Calculated properties

compound	symmetry	case	method	remark	result
Rb2NpO2Br4	C2/m	-	HSE06	-	calculated band gap 2.73 eV
Sb2TeO6	Ccce	-	r2SCAN	-	electron effective mass 0.62 electron masses
LaCuO3	Fd-3m	-	r2SCAN+U	-	magnetic moment 0.00 μB per atom
Ca2Pt6AlB	R-3m	-	r2SCAN	-	volume 17.6 Å³ per atom
C12H20Cl8N2Ni3O2	P-1	-	r2SCAN+rVV10	-	bulk modulus 19 GPa
BaZr(AsO4)2	P-3	-	r2SCAN	has imaginary modes	most imaginary phonon frequency -27 cm-1; highest phonon frequency 975 cm-1
anticotunnite rubidium sulphide	-	start: r²SCAN	GW (G0W0 from r2SCAN)	-	calculated band gap 4.06 eV
Mg2IrCu3	R-3m	-	r2SCAN	-	quadrupole coupling size (Cu) 44.9 MHz; highest NQR line (Cu) 22.6 MHz
Ba2MgGa3	Cm	-	r2SCAN	-	states at the Fermi level per eV per atom of its element (Ba 5d) 0.57; states at the Fermi level per eV per atom of its element (Ga 4s) 0.024; states at the Fermi level per eV per atom of its element (Ga 4p) 0.61
ZnSnSbAs	Cc	Nb on Sn's site, in the growth that favours it most	r2SCAN+rVV10 with HSE06 band edges	-	formation energy with Fermi level at valence band top (charge +1) 2.45 eV; formation energy with Fermi level at valence band top (charge 0) 2.34 eV; formation energy with Fermi level at valence band top (charge -1) 2.67 eV; formation energy with Fermi level at valence band top (charge -2) 4.06 eV
Fe2Co3Zn	Cmmm	-	r2SCAN	-	mean Bader basin volume (Fe) 10.9 Å³; mean Bader basin volume (Co) 12.0 Å³; mean Bader basin volume (Zn) 11.4 Å³
AcNpN3	R-3c	-	r2SCAN	-	electron density of states mass 0.97 m_e; effective density of conduction states at 300 K 2.4e+19 per cm³; distance to the next conduction band of its spin 0.02 eV; hole mass 1.0 m_e; hole density of states mass 1.7 m_e; effective density of valence states at 300 K 5.3e+19 per cm³
LaZnTl	P63/mmc	-	r2SCAN	-	magnetic moment 0.00 μB per atom
Ba3MnSn2O9	P-3m1	-	r2SCAN+U	-	elastic constant (C11) 305 GPa; elastic constant (C12) 90.0 GPa; elastic constant (C13) 84.5 GPa; elastic constant (C33) 311 GPa; elastic constant (C44) 103 GPa; elastic constant (C14) 6.5 GPa
W2NCl8	P-1	-	r2SCAN+U+rVV10	-	calculated band gap 1.08 eV
K3In2GaO6	C2/m	-	SevenNet-l3i5 (machine-learned potential)	-	shear modulus (Hill average) 43.38 GPa; Young's modulus (Hill average) 111.4 GPa; Poisson's ratio (Hill average) 0.284; longitudinal speed of sound in a polycrystal 5.382 km/s; transverse speed of sound in a polycrystal 2.957 km/s; elastic Debye temperature 404.3 K
WNi4Al3	I4/mmm	-	r2SCAN	-	density 8.419 g/cm³; mean distance to the nearest neighbour 2.508 Å; lattice constant a 4.183 Å; lattice constant c 11.26 Å; mean distance from the Ni site to its 8 nearest neighbours 2.521 Å
Ti2SnRu3O12	I41md	-	r2SCAN+U	-	bulk modulus 244 GPa
Ca2CdAs2	Cmc21	-	r2SCAN+rVV10 and r2SCAN	-	strongest infrared line 193 cm-1; strongest infrared line's intensity 371 km/mol; total infrared intensity 1604 km/mol; highest polar longitudinal frequency 254 cm-1
TaW2	C2/m	-	r2SCAN	-	mean Bader basin volume (Ta) 14.9 Å³; mean Bader basin volume (W) 17.2 Å³
barium metaphosphate (BaP2O6)	P212121	-	r2SCAN	signs depend on the cell's orientation	Pockels coefficient (r63) -0.13 pm/V; Pockels coefficient (r52) 0.09 pm/V; Pockels coefficient (r41) 0.03 pm/V
NbVRu2Sb2	Pm	-	r2SCAN	-	electron density of states mass 0.69 m_e; effective density of conduction states at 300 K 1.4e+19 per cm³; distance to the next conduction band 0.03 eV; hole mass 0.76 m_e; hole density of states mass 1.2 m_e; effective density of valence states at 300 K 3.3e+19 per cm³
gamma-CuBe	-	V_{Be}⁰, Be-rich conditions	r2SCAN	-	formation energy 1.08 eV
V4GaSn	P4/mmm	-	r2SCAN	-	mean Bader basin volume (V) 13.1 Å³; mean Bader basin volume (Ga) 17.4 Å³; mean Bader basin volume (Sn) 21.7 Å³